{"compound": "YTaN₂", "space_group": "P6₃/mmc", "method": "DFT-r2SCAN", "electric field gradient Vzz at N [×10²¹ V/m²]": -1.37, "N-site field-gradient asymmetry parameter": 0.00, "absolute value of the nuclear quadrupole coupling constant of nitrogen [MHz]": 0.679, "max. NQR freq. (N) [MHz]": 0.509}
{"compound": "La₃Te₂S", "space_group": "P-3m1", "method": "r2SCAN+rVV10", "450 nm reflectance [%]": 15, "550 nm reflectance [%]": 19, "633 nm reflectance [%]": 27, "650 nm reflectance [%]": 30}
{"compound": "columbite-type MgV₂O₆", "method": "DFT-r2SCAN", "dν/dP of the highest-wavenumber mode [cm-1/GPa]": 3.9, "mode gamma of the highest-energy phonon": 0.60, "minimum mode Grüneisen parameter for frequencies at or above 50 cm-1": 0.15, "K0 [GPa]": 149}
{"compound": "C₂₂H₂₈MnN₄O₆", "space_group": "P-1", "method": "r2SCAN+rVV10", "average spin moment ms per Mn site including the moments it induces [Bohr magnetons]": 5}
{"compound": "Zn₃S₂Se", "space_group": "Pmn2₁", "method": "DFT-r2SCAN", "lowest zone-center optical phonon frequency (negative if imaginary) [cm^-1]": 53.80, "directionally averaged lattice thermal conductivity κL at 300 K [W/(m K)]": 15.79, "isotopically pure lattice thermal conductivity κ_pure at 300 K, averaged over x, y and z [W/(m K)]": 16.51}
{"compound": "Sn3Sb", "space_group": "I-42d", "method": "DFT-PBEsol", "ΔEf [eV/atom]": 0.0}
{"compound": "ScZr3CN3", "space_group": "Pm-3m", "method": "DFT-r2SCAN", "crystallographic density Dx [g/cm³]": 6.37, "energy relative to competing phases [meV atom⁻¹]": 4, "atomisation energy per atom [eV/atom]": 7.20, "density of states at the Fermi level [per eV per atom]": 0.23}
{"compound": "YLa₂Ga₃", "space_group": "P4/mmm", "method": "DFT (LDA)", "lowest zone-center optical phonon frequency (negative if imaginary) [cm^-1]": 65.04}
{"compound": "YPdSi₂", "space_group": "Pnma", "method": "DFT-r2SCAN", "maximum ρλ over the transport axes [×10⁻¹⁶ Ω m²]": 26.3}
{"compound": "Ta₂MoSe₆", "space_group": "C2/m", "method": "r2SCAN+rVV10", "elastic constant C46 [GPa]": 18.5}
{"compound": "BiCrCl₆", "space_group": "C2", "method": "LAK", "magnetic moment per atom [μ_B/atom]": 0.4}
{"compound": "CaZnOSe", "space_group": "P6₃mc", "method": "DFT-PBEsol", "lowest zone-center optical phonon frequency (negative if imaginary) [cm^-1]": 54.07, "average electronic part of the relative permittivity": 5.529, "isotropically averaged refractive index n(λ → ∞)": 2.351, "signed birefringence (nε − nω)": -0.237}